Computed values

Crystal; Space group; Theory; Unit cell volume [Å³]; Number of formula units Z
RePd2; Cmcm; HSE; 173.3; 4